{"formula": "TmPdSn", "sg": "Pnma", "xc": "r2SCAN meta-GGA", "remark": "4f levels left out", "energy above the convex hull [meV/atom]": 15, "electronic density of states at the Fermi level N(EF) [per eV per atom]": 0.39, "bare electronic specific heat coefficient γ [mJ/(mol K²)]": 2.73, "crystal density [g cm⁻³]": 10.23, "E_form (SOC) [eV/atom]": -0.958}
{"formula": "Cr2ZrSe4", "sg": "C2/m", "xc": "r2SCAN meta-GGA", "energy above the convex hull [meV/atom]": 42, "crystal binding energy relative to isolated atoms [eV/atom]": 4.30, "electronic density of states at the Fermi level N(EF) [per eV per atom]": 0.35, "bare electronic specific heat coefficient γ [mJ/(mol K²)]": 5.81, "crystal density [g cm⁻³]": 5.62}
{"formula": "Ti2TaMn2", "sg": "Cmcm", "xc": "r2SCAN meta-GGA", "energy above the convex hull [meV/atom]": 22, "crystal binding energy relative to isolated atoms [eV/atom]": 4.84, "electronic density of states at the Fermi level N(EF) [per eV per atom]": 0.54, "bare electronic specific heat coefficient γ [mJ/(mol K²)]": 6.35, "crystal density [g cm⁻³]": 9.02, "E_form (SOC) [eV/atom]": -0.088}
{"formula": "GaSn2Bi", "sg": "I-42d", "xc": "r²SCAN+rVV10", "energy above the convex hull [meV/atom]": 52, "crystal binding energy relative to isolated atoms [eV/atom]": 3.08, "electronic density of states at the Fermi level N(EF) [per eV per atom]": 0.09, "bare electronic specific heat coefficient γ [mJ/(mol K²)]": 0.80, "crystal density [g cm⁻³]": 6.44, "E_form (SOC) [eV/atom]": 0.064}
{"formula": "Hf3NbIn2", "sg": "Cmmm", "xc": "r2SCAN meta-GGA", "energy above the convex hull [meV/atom]": 0.0, "crystal binding energy relative to isolated atoms [eV/atom]": 5.27, "electronic density of states at the Fermi level N(EF) [per eV per atom]": 0.69, "bare electronic specific heat coefficient γ [mJ/(mol K²)]": 9.72, "crystal density [g cm⁻³]": 11.36, "E_form (SOC) [eV/atom]": -0.219}
{"formula": "Sr6Ni2Ag", "sg": "Immm", "xc": "r2SCAN meta-GGA", "energy above the convex hull [meV/atom]": 88, "crystal binding energy relative to isolated atoms [eV/atom]": 2.54, "electronic density of states at the Fermi level N(EF) [per eV per atom]": 0.50, "bare electronic specific heat coefficient γ [mJ/(mol K²)]": 10.71, "crystal density [g cm⁻³]": 3.95}
{"formula": "U2Mo3Ge4", "sg": "P2_1/c", "xc": "r2SCAN meta-GGA", "energy above the convex hull [meV/atom]": 4, "crystal binding energy relative to isolated atoms [eV/atom]": 5.14, "electronic density of states at the Fermi level N(EF) [per eV per atom]": 0.72, "bare electronic specific heat coefficient γ [mJ/(mol K²)]": 15.30, "crystal density [g cm⁻³]": 10.81, "E_form (SOC) [eV/atom]": -0.341}
{"formula": "CaLaRu6B4", "sg": "Pmmm", "xc": "r2SCAN meta-GGA", "energy above the convex hull [meV/atom]": 55, "crystal binding energy relative to isolated atoms [eV/atom]": 6.08, "electronic density of states at the Fermi level N(EF) [per eV per atom]": 0.67, "bare electronic specific heat coefficient γ [mJ/(mol K²)]": 18.8, "crystal density [g cm⁻³]": 8.60}
{"formula": "ordered Hf0.5Zr0.5Sb0.5As0.5", "sg": "P-6m2", "xc": "r2SCAN meta-GGA", "energy above the convex hull [meV/atom]": 0.0, "crystal binding energy relative to isolated atoms [eV/atom]": 5.40, "electronic density of states at the Fermi level N(EF) [per eV per atom]": 0.26, "bare electronic specific heat coefficient γ [mJ/(mol K²)]": 1.24, "crystal density [g cm⁻³]": 8.79, "E_form (SOC) [eV/atom]": -1.033}
{"formula": "BaAgSn3", "sg": "I4mm", "xc": "r2SCAN meta-GGA", "energy above the convex hull [meV/atom]": 0.0, "crystal binding energy relative to isolated atoms [eV/atom]": 3.38, "electronic density of states at the Fermi level N(EF) [per eV per atom]": 0.25, "bare electronic specific heat coefficient γ [mJ/(mol K²)]": 2.90, "crystal density [g cm⁻³]": 6.88, "E_form (SOC) [eV/atom]": -0.443}
{"formula": "TaFeNiAl", "sg": "F-43m", "xc": "r2SCAN meta-GGA", "energy above the convex hull [meV/atom]": 28, "crystal binding energy relative to isolated atoms [eV/atom]": 5.58, "electronic density of states at the Fermi level N(EF) [per eV per atom]": 0.20, "bare electronic specific heat coefficient γ [mJ/(mol K²)]": 1.88, "crystal density [g cm⁻³]": 10.17, "E_form (SOC) [eV/atom]": -0.368}
{"formula": "Y3Cu", "sg": "Immm", "xc": "r2SCAN meta-GGA", "energy above the convex hull [meV/atom]": 81, "crystal binding energy relative to isolated atoms [eV/atom]": 4.10, "electronic density of states at the Fermi level N(EF) [per eV per atom]": 0.91, "bare electronic specific heat coefficient γ [mJ/(mol K²)]": 8.60, "crystal density [g cm⁻³]": 5.07}
{"formula": "Sr8InBi5", "sg": "I-4", "xc": "r²SCAN+rVV10", "energy above the convex hull [meV/atom]": 70, "crystal binding energy relative to isolated atoms [eV/atom]": 3.20, "electronic density of states at the Fermi level N(EF) [per eV per atom]": 0.32, "bare electronic specific heat coefficient γ [mJ/(mol K²)]": 10.6, "crystal density [g cm⁻³]": 5.93, "E_form (SOC) [eV/atom]": -0.987}
{"formula": "CuSc5S4", "sg": "C2/m", "xc": "r2SCAN meta-GGA", "energy above the convex hull [meV/atom]": 37, "crystal binding energy relative to isolated atoms [eV/atom]": 5.30, "electronic density of states at the Fermi level N(EF) [per eV per atom]": 0.41, "bare electronic specific heat coefficient γ [mJ/(mol K²)]": 9.7, "crystal density [g cm⁻³]": 3.87}
{"formula": "Sc3FeAl3Ge2", "sg": "P-62m", "xc": "r2SCAN meta-GGA", "energy above the convex hull [meV/atom]": 0.0, "crystal binding energy relative to isolated atoms [eV/atom]": 4.61, "electronic density of states at the Fermi level N(EF) [per eV per atom]": 0.16, "bare electronic specific heat coefficient γ [mJ/(mol K²)]": 3.42, "crystal density [g cm⁻³]": 4.53}
{"formula": "Pd2PtAgAu4", "sg": "P4/mmm", "xc": "r2SCAN meta-GGA", "energy above the convex hull [meV/atom]": 30, "crystal binding energy relative to isolated atoms [eV/atom]": 3.88, "electronic density of states at the Fermi level N(EF) [per eV per atom]": 0.38, "bare electronic specific heat coefficient γ [mJ/(mol K²)]": 7.12, "crystal density [g cm⁻³]": 16.44, "E_form (SOC) [eV/atom]": -0.077}
{"formula": "CaRhAs", "sg": "P-62m", "xc": "r2SCAN meta-GGA", "energy above the convex hull [meV/atom]": 13, "crystal binding energy relative to isolated atoms [eV/atom]": 4.46, "electronic density of states at the Fermi level N(EF) [per eV per atom]": 0.21, "bare electronic specific heat coefficient γ [mJ/(mol K²)]": 1.50, "crystal density [g cm⁻³]": 6.54}
{"formula": "Y2NiIr2", "sg": "Immm", "xc": "r2SCAN meta-GGA", "energy above the convex hull [meV/atom]": 37, "crystal binding energy relative to isolated atoms [eV/atom]": 6.14, "electronic density of states at the Fermi level N(EF) [per eV per atom]": 0.55, "bare electronic specific heat coefficient γ [mJ/(mol K²)]": 6.50, "crystal density [g cm⁻³]": 10.79, "E_form (SOC) [eV/atom]": -0.713}
{"formula": "NiRh2Pt", "sg": "P4mm", "xc": "r2SCAN meta-GGA", "energy above the convex hull [meV/atom]": 45, "crystal binding energy relative to isolated atoms [eV/atom]": 5.32, "electronic density of states at the Fermi level N(EF) [per eV per atom]": 1.14, "bare electronic specific heat coefficient γ [mJ/(mol K²)]": 10.72, "crystal density [g cm⁻³]": 14.21, "E_form (SOC) [eV/atom]": -0.019}
{"formula": "Ca2Os2Si2C", "sg": "C2/m", "xc": "r2SCAN meta-GGA", "energy above the convex hull [meV/atom]": 0.0, "crystal binding energy relative to isolated atoms [eV/atom]": 5.91, "electronic density of states at the Fermi level N(EF) [per eV per atom]": 0.36, "bare electronic specific heat coefficient γ [mJ/(mol K²)]": 5.88, "crystal density [g cm⁻³]": 7.21, "E_form (SOC) [eV/atom]": -0.565}
{"formula": "CoNi2Sn4", "sg": "R-3m", "xc": "r2SCAN meta-GGA", "energy above the convex hull [meV/atom]": 58, "crystal binding energy relative to isolated atoms [eV/atom]": 3.93, "electronic density of states at the Fermi level N(EF) [per eV per atom]": 0.42, "bare electronic specific heat coefficient γ [mJ/(mol K²)]": 6.93, "crystal density [g cm⁻³]": 8.40, "E_form (SOC) [eV/atom]": -0.059}
{"formula": "BaSr2LaIn4", "sg": "R-3m", "xc": "r2SCAN meta-GGA", "energy above the convex hull [meV/atom]": 44, "crystal binding energy relative to isolated atoms [eV/atom]": 2.94, "electronic density of states at the Fermi level N(EF) [per eV per atom]": 0.68, "bare electronic specific heat coefficient γ [mJ/(mol K²)]": 12.80, "crystal density [g cm⁻³]": 5.56}
{"formula": "K2PuTa2O7", "sg": "I4/mmm", "xc": "r2SCAN meta-GGA", "energy above the convex hull [meV/atom]": 32, "crystal binding energy relative to isolated atoms [eV/atom]": 6.32, "electronic density of states at the Fermi level N(EF) [per eV per atom]": 0.30, "bare electronic specific heat coefficient γ [mJ/(mol K²)]": 8.4, "crystal density [g cm⁻³]": 7.67, "E_form (SOC) [eV/atom]": -2.879}
{"formula": "Hf2TiB2", "sg": "Immm", "xc": "r2SCAN meta-GGA", "energy above the convex hull [meV/atom]": 74, "crystal binding energy relative to isolated atoms [eV/atom]": 6.56, "electronic density of states at the Fermi level N(EF) [per eV per atom]": 0.34, "bare electronic specific heat coefficient γ [mJ/(mol K²)]": 4.00, "crystal density [g cm⁻³]": 10.24, "E_form (SOC) [eV/atom]": -0.606}
{"formula": "AgPdTe4", "sg": "C2/m", "xc": "r²SCAN+rVV10", "energy above the convex hull [meV/atom]": 28, "crystal binding energy relative to isolated atoms [eV/atom]": 3.11, "electronic density of states at the Fermi level N(EF) [per eV per atom]": 0.41, "bare electronic specific heat coefficient γ [mJ/(mol K²)]": 5.82, "crystal density [g cm⁻³]": 7.80, "E_form (SOC) [eV/atom]": -0.165}
{"formula": "WPd6Cu5", "sg": "Cmmm", "xc": "r2SCAN meta-GGA", "energy above the convex hull [meV/atom]": 38, "crystal binding energy relative to isolated atoms [eV/atom]": 4.41, "electronic density of states at the Fermi level N(EF) [per eV per atom]": 0.46, "bare electronic specific heat coefficient γ [mJ/(mol K²)]": 13.1, "crystal density [g cm⁻³]": 11.61, "E_form (SOC) [eV/atom]": -0.073}
{"formula": "FeNiRh6", "sg": "P4/mmm", "xc": "r2SCAN meta-GGA", "energy above the convex hull [meV/atom]": 35, "crystal binding energy relative to isolated atoms [eV/atom]": 5.28, "electronic density of states at the Fermi level N(EF) [per eV per atom]": 1.00, "bare electronic specific heat coefficient γ [mJ/(mol K²)]": 18.96, "crystal density [g cm⁻³]": 11.4}
{"formula": "MgTiCuZn", "sg": "F-43m", "xc": "r2SCAN meta-GGA", "energy above the convex hull [meV/atom]": 74, "crystal binding energy relative to isolated atoms [eV/atom]": 3.05, "electronic density of states at the Fermi level N(EF) [per eV per atom]": 0.51, "bare electronic specific heat coefficient γ [mJ/(mol K²)]": 4.80, "crystal density [g cm⁻³]": 5.54}
{"formula": "BaNiZn2", "sg": "Cmcm", "xc": "r2SCAN meta-GGA", "energy above the convex hull [meV/atom]": 9, "crystal binding energy relative to isolated atoms [eV/atom]": 2.62, "electronic density of states at the Fermi level N(EF) [per eV per atom]": 0.53, "bare electronic specific heat coefficient γ [mJ/(mol K²)]": 4.96, "crystal density [g cm⁻³]": 6.30}
{"formula": "TcRu3", "sg": "P6_3/mmc", "xc": "r2SCAN meta-GGA", "energy above the convex hull [meV/atom]": 0.0, "crystal binding energy relative to isolated atoms [eV/atom]": 6.36, "electronic density of states at the Fermi level N(EF) [per eV per atom]": 0.73, "bare electronic specific heat coefficient γ [mJ/(mol K²)]": 6.88, "crystal density [g cm⁻³]": 12.21}
{"formula": "Ca8Rh2Pd", "sg": "Cm", "xc": "r2SCAN meta-GGA", "energy above the convex hull [meV/atom]": 71, "crystal binding energy relative to isolated atoms [eV/atom]": 3.18, "electronic density of states at the Fermi level N(EF) [per eV per atom]": 0.61, "bare electronic specific heat coefficient γ [mJ/(mol K²)]": 15.8, "crystal density [g cm⁻³]": 3.22}
{"formula": "Sr2EuRhO6", "sg": "P2_1/c", "xc": "r2SCAN meta-GGA", "energy above the convex hull [meV/atom]": 0.0, "crystal binding energy relative to isolated atoms [eV/atom]": 5.18, "electronic density of states at the Fermi level N(EF) [per eV per atom]": 0.23, "bare electronic specific heat coefficient γ [mJ/(mol K²)]": 5.5, "crystal density [g cm⁻³]": 6.28}